According to r2SCAN+U, Ba2SrLa2Cu2Ti3O15 (Pc, monoclinic) has a first-step weight loss due to O2 release of 1.4 %.